Simulation summary

beta-silicon nitride
functional: r²SCAN
change of the mean refractive index with pressure: -1.20 10⁻³ per GPa
largest stress-optic coefficient: 3.07 per TPa
largest acousto-optic figure of merit for longitudinal sound: 0.45 10⁻¹⁵ s³/kg
largest Brillouin figure n⁷p²/ρv: 3.1 10⁻⁹ m² s/kg